First-principles data

[r2SCAN meta-GGA] Rh3Cu2Ag2 (Amm2): unit cell volume = 397.2 Å³, number of formula units Z = 4
[r2SCAN meta-GGA] O3-sodium cobalt oxide (R3̄m): unit cell volume (hexagonal axes, 12 atoms) = 111.4 Å³